When holes in Y2ZrO5 (Pnma) is calculated with HSE06 with spin–orbit coupling, the Seebeck coefficient (1e+18 cm⁻³ doping, 600 K) is 681 μV/K, the Seebeck coefficient (1e+19 cm⁻³ doping, 600 K) is 484 μV/K, the Seebeck coefficient (1e+20 cm⁻³ doping, 600 K) is 295 μV/K and the Seebeck coefficient (1e+21 cm⁻³ doping, 600 K) is 140 μV/K. When the (210) face of OSZr (P2₁3) (outermost layer O, subsurface O and S) is calculated with r2SCAN, the position of filled surface states above the valence band edge is 0.37 eV and the half the trace of the surface stress tensor (tensile positive) is 1.6 N/m. We ran r2SCAN on the Mo-Rh-Zn compound MoRh₂Zn (P4/mmm) and found that its optical dielectric constant (real part, 633 nm) is 0.98 and its imaginary relative permittivity (2nk) at 633 nm is 28. When gold gallium iodide (AuGaI₄) (I4̄) is calculated with HSE06, the calculated direct gap Eg^dir is 2.70 eV. When P2TeO6F2 (P-3) is calculated with r2SCAN+rVV10 shifted to the HSE06 gap, the lowest photon energy with direct absorption coefficient α_dir ≥ 1 μm⁻¹ is 5.08 eV, the calculated E_onset − Eg is 0.02 eV, the lowest photon energy with direct absorption coefficient α_dir ≥ 10 μm⁻¹ is 5.28 eV, the direct absorption coefficient at 589 nm is 0.00 per μm and the limiting efficiency of a 0.5-micrometre-thick solar cell based on the direct absorption spectrum is 0.0 %. When GeSeS (I212121) is calculated with r2SCANh, the average volume per atom is 26.1 Å3/atom. When double perovskite Ca₃O₆Te is calculated with r2SCAN, the lattice thermal conductivity along the most conductive direction at 300 K (BTE, r2SCAN) is 3.44 W m⁻¹ K⁻¹. When a-Ge₀.₅Ta₀.₅O₂.₂₅ is calculated with r2SCAN+rVV10 (remark: a learned potential made the glass), the electronic contribution to the dielectric constant is 3.53 and the static dielectric constant ε0 is 12.0. We ran r2SCAN+rVV10 on barium tin antimonide (BaSn₄Sb₂) (R3̄m) and found that its bare intraband plasma frequency ħω_p is 4.09 eV, its lowest of the three principal unscreened plasma energies is 2.79 eV, its energy of the lowest-lying plasmon is 12.52 eV, its plasmonic quality factor −ε1/ε2 at 633 nm is 0.23, its solar absorptance αs (opaque) is 38 % and its VLT (10 nm film) is 16 %. When the Mg-Ag-Ga compound Mg₂AgGa (P4/mmm) is calculated with r2SCAN, the enthalpy of formation is -0.16 eV/atom. We ran PBEsol on Li4HgP2 (R-3m) and found that its average volume per atom is 18.6 Å3/atom. We ran r2SCAN+rVV10 on Ta2Se3S (P-6m2) and found that its enthalpy of formation is -1.00 eV/atom. When C₂Cr₄GaS (P6̄m2) is calculated with r2SCAN, the Drude plasma frequency is 1.74 eV, the root-mean-square Fermi velocity is 2.39 ×10⁵ m/s, the λ × ρ0 is 52.7 ×10⁻¹⁶ Ω m², the ħω_p,min is 0.36 eV, the maximum plasma energy ħω_p is 2.11 eV and the ρ0λ along the best axis is 36.5 ×10⁻¹⁶ Ω m². We ran r2SCAN+rVV10 on cesium lead indium bromide (CsPb₂InBr₈) (P1̄) and found that its convex hull distance ΔE_hull is 27 meV/atom, its atomisation energy per atom is 3.00 eV/atom, its density is 5.23 g cm⁻³ and its formation energy per atom including spin-orbit coupling is -1.163 eV/atom. We ran r2SCAN+rVV10 on a-Te₀.₆₃Ge₀.₂₅Sn₀.₁₂ (remark: a learned potential made the glass) and found that its density is 5.65 g cm⁻³. When the Ag-In compound Ag₈In (I4/mmm) is calculated with r2SCAN, the average volume per atom is 17.8 Å3/atom.